Calculated properties

SnGeSSe3 (Pm) by rev-vdW-DF2 → unit cell volume 142.3 Å³, number of formula units Z 1